- MoTl2Br6 in C2/m, No. 12: r2SCAN+U V/N 31.9 Å³/atom
- Rh3Ca2O8 in R-3m, No. 166: r2SCAN ρ 5.19 g/cc, signed distance to the hull of all other phases (positive above) 34 meV per atom, cohesion energy 4.99 eV per atom, density of states at the Fermi energy 0.26 per eV per atom